compound & space group & theory & result \\
\hline
rock-salt NbC & Fm-3m & PBE & unit cell volume 90.98 Å³; number of formula units Z 4 \\
LuAl(BO$_3$)$_2$ & C2 & r2SCAN & unit cell volume (40 atoms) 391.6 Å³; volume per atom 9.790 Å³ \\
LiBGeS4 & C2 & PET-OMat-S+D3(BJ) (machine-learned potential) & unit cell volume 836.5 Å³; number of atoms in the cell 42 \\
Sr$_2$MnO$_3$ & Immm & SevenNet-0 (machine-learned potential) & unit cell volume 188.3 Å³; number of atoms in the cell 12; volume per atom 15.70 Å³ \\
ordered AlP$_{0.5}$Sb$_{0.5}$ & Pmc2$_1$ & HSE06 & unit cell volume (8 atoms) 196.4 Å³ \\
TaSi4C5 & P3m1 & PET-OMat-S (machine-learned potential) & unit cell volume (10 atoms) 112.4 Å³ \\
K5AuSb2 & R-3m & HSE06 & unit cell volume (hexagonal axes) 895.5 Å³; number of atoms in the cell 24 \\
ScV$_5$C$_6$ & C2/m & r2SCAN & unit cell volume (Z = 2) 224.6 Å³; volume per atom 9.360 Å³ \\